Calculated properties

[PBEsol] MgO (magnesium oxide) (Fm3̄m, no. 225): conventional cell volume (8 atoms) = 75.12 Å³
[r²SCANh] TlAgSe (P4/nmm): conventional cell volume = 155.2 Å³, number of formula units Z = 2
[r²SCAN+rVV10] AgZn3GaS5 (C2221): conventional cell volume (Z = 4) = 802.0 Å³
[r²SCAN+rVV10] wolframite-type MgMoO4 (P2/c): conventional cell volume (12 atoms) = 129.3 Å³, volume per atom = 10.77 Å³